{"formula": "amorphous Dy0.9Zr0.1O1.55 on InSb", "xc": "r2SCAN", "remark": "a learned potential made the glass; this method failed its lab check", "mass density of the insulator [g/cm^3]": 7.903, "ε∞ of the gate dielectric": 3.871}
{"formula": "4H-SiC channel with an AlO0.6N0.6 dielectric", "xc": "r2SCAN", "remark": "a learned potential made the glass", "mass density of the insulator [g/cm^3]": 2.86, "ε∞ of the gate dielectric": 3.42}